r2SCAN+U, under hydrostatic pressure predicts that tetragonal ordered Cu₂Mg₀.₁₂₅Cd₀.₈₇₅O₄ (I4̄, #82) has a bulk modulus under hydrostatic pressure of 143 GPa.